Computed values

According to r2SCAN, Mg5PdCu4 (P4/mmm) has a width of hyperbolic range of 0.00 eV and a mean interband ε2 from 800 to 2500 nm of 26.